{"compound": "P4/mmm FePt(001) on Fm-3m GeTe(100)", "method": "r2SCAN+rVV10 with HSE06 band edges", "remark": "this method failed a lab check: a barrier's change between two metals on one substrate", "barrier height ΦBn [eV]": 0.70, "barrier height ΦBp [eV]": -0.42}
{"compound": "ZnO(10-10)/V3Ge interface", "method": "r2SCAN with HSE06 band edges", "remark": "this method failed its lab check", "barrier height ΦBn [eV]": -0.13, "barrier height ΦBp [eV]": 2.63}
{"compound": "Ga2AsSb(001)/Yb3Ge5 interface", "method": "r2SCAN with HSE06 band edges", "remark": "this method failed a lab check: a barrier's change between two contacts on one III–V crystal; this method failed a lab check: a barrier's change between two nitrides or other such compounds on Si or Ge", "barrier height ΦBn [eV]": -0.0737, "barrier height ΦBp [eV]": 0.485}
{"compound": "B2 VTc(100)/delafossite CuCrO2(1-102) contact", "method": "r2SCAN+rVV10 with HSE06 band edges", "remark": "this method failed a lab check: a barrier's change between two metals on one substrate", "barrier height ΦBn [eV]": 0.946, "barrier height ΦBp [eV]": 2.31}
{"compound": "Ga2AsSb(001)/Zr2Ga interface", "method": "r2SCAN with HSE06 band edges", "remark": "this method failed its lab check", "barrier height ΦBn [eV]": -0.01, "barrier height ΦBp [eV]": 0.42}
{"compound": "Pt(111) on TiO2(001) (brookite structure)", "lab value": "Pt on TiO2 (rutile): Schottky barrier for electrons 0.5 eV (n-type, in air)", "method": "r2SCAN+rVV10 with HSE06 band edges", "barrier height ΦBn [eV]": 0.92}
{"compound": "Si0.8Ti0.2O1.71N0.19/4H-SiC heterojunction", "method": "r2SCAN with hybrid band edges", "remark": "a learned potential made the glass; this method failed a lab check: barrier for electrons", "ΔEc (barrier for electrons) [eV]": 1.356}
{"compound": "Rh(111) on BaWO4(001) (scheelite type)", "method": "r2SCAN+rVV10 with HSE06 band edges", "barrier height ΦBn [eV]": 2.42}
{"compound": "Si(111)/Ta2Si interface, with interfacial Be", "method": "r2SCAN with HSE06 band edges", "remark": "this method failed its lab check", "barrier height ΦBn [eV]": 0.48, "barrier height ΦBp [eV]": 0.64}
{"compound": "monolayer PdSe2/Re(10-10) interface", "method": "r2SCAN+rVV10 with HSE06 band edges", "remark": "the sheet didn't stay whole; this method failed a lab check: a barrier's change between two contacts, against spectra", "barrier height ΦBn [eV]": 1.288, "barrier height ΦBp [eV]": 0.957}
{"compound": "hexagonal Mg(0001)/trigonal SrZn2As2(0001) contact", "method": "r2SCAN+rVV10 with HSE06 band edges", "remark": "this method failed a lab check: a barrier's change between two metals on one substrate", "barrier height ΦBn [eV]": 0.748, "barrier height ΦBp [eV]": 0.340}
{"compound": "Ga0.8Zr0.2O0.97N0.42/4H-SiC heterojunction", "method": "r2SCAN with hybrid band edges", "remark": "a learned potential made the glass; this method failed a lab check: barrier for electrons", "ΔEc (barrier for electrons) [eV]": -0.796}
{"compound": "fcc Al(100)/hexagonal SrCuAs(10-10) contact", "method": "r2SCAN+rVV10 with HSE06 band edges", "remark": "this method failed a lab check: a barrier's change between two metals on one substrate", "barrier height ΦBn [eV]": 0.623, "barrier height ΦBp [eV]": -0.0984}
{"compound": "Ir(111) on BaWO4(101) (scheelite type)", "method": "r2SCAN+rVV10 with HSE06 band edges", "barrier height ΦBn [eV]": 3.20}
{"compound": "tetragonal YSi2(001)/cubic GaN(100) contact", "method": "r2SCAN+rVV10 with HSE06 band edges", "remark": "this method failed a lab check: a barrier's change between two metals on one substrate", "barrier height ΦBn [eV]": 0.34, "barrier height ΦBp [eV]": 2.66}
{"compound": "Fm-3m TaN(100) on R-3m NaHoS2(10-11)", "method": "r2SCAN+rVV10 with HSE06 band edges", "remark": "this method failed a lab check: a barrier's change between two metals on one substrate; 4f levels left out", "barrier height ΦBn [eV]": 0.617, "barrier height ΦBp [eV]": 2.49}
{"compound": "Pt(001) on InTaO4(−111) (wolframite structure)", "method": "r2SCAN+rVV10 with HSE06 band edges", "barrier height ΦBn [eV]": 2.63}
{"compound": "WC-type MoP(10-10)/hexagonal GaN(10-10) contact", "method": "r2SCAN+rVV10 with HSE06 band edges", "remark": "this method failed a lab check: a barrier's change between two metals on one substrate", "barrier height ΦBn [eV]": 0.28, "barrier height ΦBp [eV]": 2.92}
{"compound": "hexagonal Tc(0001)/cubic CaO(100) contact", "method": "r2SCAN+rVV10 with HSE06 band edges", "remark": "this method failed a lab check: a barrier's change between two metals on one substrate", "barrier height ΦBn [eV]": 2.17, "barrier height ΦBp [eV]": 3.14}
{"compound": "hexagonal Ru(10-11)/monoclinic B4C(010) contact", "method": "r2SCAN+rVV10 with HSE06 band edges", "remark": "this method failed a lab check: a barrier's change between two metals on one substrate", "barrier height ΦBn [eV]": 2.32, "barrier height ΦBp [eV]": 1.46}
{"compound": "tetragonal TiAl3(001)/tetragonal BaTiO3(110) contact", "method": "r2SCAN+rVV10 with HSE06 band edges", "remark": "this method failed a lab check: a barrier's change between two metals on one substrate", "barrier height ΦBn [eV]": 0.0496, "barrier height ΦBp [eV]": 3.23}
{"compound": "Rh(001) on SrMoO4(001) (scheelite structure)", "method": "r2SCAN+rVV10 with HSE06 band edges", "barrier height ΦBn [eV]": 1.35}
{"compound": "P-421c Pd4Se(100) on F-43m ZnS(110)", "method": "r2SCAN+rVV10 with HSE06 band edges", "remark": "this method failed a lab check: a barrier's change between two metals on one substrate", "barrier height ΦBn [eV]": 1.69, "barrier height ΦBp [eV]": 1.71}
{"compound": "ZnO(000-1)/NbO interface", "method": "r2SCAN with HSE06 band edges", "remark": "this method failed its lab check", "barrier height ΦBn [eV]": -0.37, "barrier height ΦBp [eV]": 2.87}
{"compound": "CoSi2 on AlGaSb2(001)", "method": "r2SCAN with HSE06 band edges", "remark": "this method failed a lab check: a barrier's change between two contacts on one III–V crystal; this method failed a lab check: a barrier's change between two nitrides or other such compounds on Si or Ge", "barrier height ΦBn [eV]": 0.488, "barrier height ΦBp [eV]": 0.359}
{"compound": "YSb on AlN(10-10)", "method": "r2SCAN with HSE06 band edges", "remark": "this method failed its lab check", "barrier height ΦBn [eV]": 2.44, "barrier height ΦBp [eV]": 3.17}
{"compound": "tetragonal TaO2(100)/rhombohedral YOF(0001) contact", "method": "r2SCAN+rVV10 with HSE06 band edges", "remark": "this method failed a lab check: a barrier's change between two metals on one substrate", "barrier height ΦBn [eV]": 1.96, "barrier height ΦBp [eV]": 4.70}
{"compound": "monolayer MoSe2/Ru(10-11) interface", "method": "r2SCAN+rVV10 with HSE06 band edges", "remark": "this method failed a lab check: a barrier's change between two contacts, against spectra", "barrier height ΦBn [eV]": 0.842, "barrier height ΦBp [eV]": 0.963}
{"compound": "bcc Li(110)/rhombohedral B(10-11) contact", "method": "r2SCAN+rVV10 with HSE06 band edges", "remark": "this method failed a lab check: a barrier's change between two metals on one substrate", "barrier height ΦBn [eV]": 1.25, "barrier height ΦBp [eV]": 0.798}
{"compound": "6H-SiC(0001)/Mg2La interface", "method": "r2SCAN with HSE06 band edges", "remark": "this method failed its lab check", "barrier height ΦBn [eV]": 1.47, "barrier height ΦBp [eV]": 1.44}
{"compound": "monolayer WSi2N4/RuAl(110) interface", "method": "r2SCAN+rVV10 with HSE06 band edges", "remark": "this method failed a lab check: a barrier's change between two contacts, against spectra", "barrier height ΦBn [eV]": 1.243, "barrier height ΦBp [eV]": 1.451}
{"compound": "tetragonal Mo5Si3(110)/columbite MgNb2O6(010) contact", "method": "r2SCAN+rVV10 with HSE06 band edges", "remark": "this method failed a lab check: a barrier's change between two metals on one substrate", "barrier height ΦBn [eV]": 0.92, "barrier height ΦBp [eV]": 4.26}